DFT results

Within r2SCAN, La$_2$RhPt$_3$Zn$_4$ (space group No. 115) (remark: metallic, and in good metals electrons carry most of the heat) is found to have a Pugh ratio (K/G) of 5.83, a P-wave velocity V$_P$ of 3.68 km/s, a shear-wave speed c$_s$ of 1.37 km/s, an average elastic wave velocity v$_m$ of 1.56 km/s, a T$_{Debye}$ of 174 K and a minimum phonon thermal conductivity of 0.50 W/(m K).
Within r2SCAN, AgTaTeO$_6$ (space group No. 163) (T = 600 K) is found to have a phonon thermal conductivity in the a direction inside one 100 nm grain of 1.5 W/(m K), a lattice contribution to the thermal conductivity along b within one grain of size 100 nm of 1.5 W/(m K) and a lattice contribution to the thermal conductivity along c within one grain of size 100 nm of 0.51 W/(m K).
Within r2SCAN+rVV10, La2Cr2Si2C (space group I4/mmm) is found to have a net magnetization of 0.3 μB per atom.
Within r2SCAN, La$_2$NbAg (space group No. 129) (remark: the magnetic order is undecided) is found to have a maximum local moment m$_{max}$ of 0.30 μ_B, a magnetisation μ$_{0M}$ of 0.14 T, an abs((N_↑ − N_↓)/(N_↑ + N_↓)) at E$_F$ of 14 % and a magnetic energy difference ΔE = E$_{other}$ − E$_{FM}$ (lowest-energy other order) of 0.0 meV per magnetic atom.